PBE gives NbTiSi4 [Amm2] a cell volume V of 177.2 Å³, a number of formula units Z of 2 and a volume per atom of 14.77 Å³.
LDA gives YAl2N3 [P-3m1] a volume of the conventional unit cell of 60.23 Å³, a number of formula units Z of 1 and a volume per atom of 10.04 Å³.
r2SCAN predicts that Mn2PdS4 [C2/m] has a unit cell volume of 240.4 Å³ and a number of formula units Z of 2.
r2SCAN gives CdZn5Se6 [R3] a unit cell volume (hexagonal axes, Z = 3) of 852.8 Å³.
PBE+D3(BJ) predicts that HfTiCl8 [P2] has a unit cell volume of 264.0 Å³ and a number of formula units Z of 1.
PBEsol gives GaSb [R-3m] a cell volume (hexagonal axes) of 345.7 Å³, a number of formula units Z of 6 and a volume per atom of 28.81 Å³.
MACE-MPA-0 (machine-learned potential) predicts that PtNiSb4 [P2/m] has a unit cell volume (6 atoms) of 137.7 Å³.
r2SCAN+D3(BJ)-ATM predicts that tetragonal BiOBr [P4/nmm] has a unit cell volume of 127.1 Å³ and a number of formula units Z of 2.